We ran DFT-r2SCAN on niobium oxyphosphate (C222_1, orthorhombic) and found that its electronic permittivity by r2SCAN is 4.29.
When CdSc2O4 (Fd-3m, cubic) is calculated with DFT-r2SCAN, the electronic permittivity by r2SCAN is 4.19.